DFT results

At the r2SCAN level, tetragonal HfRuRh2B (P4/mmm) shows a nearest neighbours (Rh–B) of 2.04 Å, a nearest neighbours (Ru–B) of 2.06 Å and a nearest neighbours (Hf–Ru) of 2.88 Å.

At the r2SCAN+SOC level, V_Hf⁰ in tetragonal HfCuAl5 (P4/mmm) (28 atoms per supercell) shows a density of states within about 0.4 eV of the Fermi level of 0.350 states/eV per atom.

According to r2SCAN+rVV10, KBiTe2 (R-3m) has a rms displacement at 298 K (K, c) of 0.142 Å, a rms displacement at 298 K (K, perpendicular to c) of 0.153 Å, a rms displacement at 298 K (Bi, c) of 0.134 Å, a rms displacement at 298 K (Bi, perpendicular to c) of 0.119 Å, a rms displacement at 298 K (Te, c) of 0.118 Å and a rms displacement at 298 K (Te, perpendicular to c) of 0.119 Å.

At the r2SCAN level, rhombohedral YNi3 (R3m) shows a net magnetic moment of 0.2 μB/atom. When YNi3 (R-3m) is measured, the saturation moment per atom is 0.03 μB (magnetic measurement).